Computed values

## Li2SrSiO4 [P3121, No. 152]
r²SCAN results
conventional cell volume: 271.2 Å³
number of atoms in the cell: 24

## CO2 [P42/mnm, No. 136]
PBEsol+D3(BJ) results
conventional cell volume: 86.01 Å³
number of formula units Z: 2
volume per atom: 14.34 Å³

## YIr2B2 [Fddd, No. 70]
PBE results
conventional cell volume: 589.2 Å³
number of formula units Z: 8

## Ni14GaSi [P4/mmm]
r²SCAN results
conventional cell volume: 170.6 Å³
number of formula units Z: 1

## Mo2N [R-3m, No. 166]
PBE results
conventional cell volume (hexagonal axes): 108.9 Å³
number of atoms in the cell: 9

## ZrNb3WC5 [R3m, No. 160]
PET-MAD-S 1.6 (machine-learned potential) results
conventional cell volume (hexagonal axes, 30 atoms): 342.2 Å³

## Ag2ZnSiS2Se2 [C2, No. 5]
PBEsol results
conventional cell volume: 347.1 Å³
number of formula units Z: 2
volume per atom: 21.69 Å³

## PbZn3S3Te [P3m1, No. 156]
PBEsol results
conventional cell volume (Z = 1): 195.8 Å³